C<sub>50</sub>H<sub>56</sub>F<sub>4</sub>N<sub>4</sub>S<sub>2</sub> [P-1] was studied in rVV10, where its volume of the unit cell equals 1053 Å³ and its number of atoms in the cell equals 116.

MnIr<sub>8</sub> [I4/mmm] was studied in HSE06 hybrid DFT, where its volume of the unit cell equals 252.5 Å³, its number of formula units Z equals 2 and its volume per atom equals 14.03 Å³.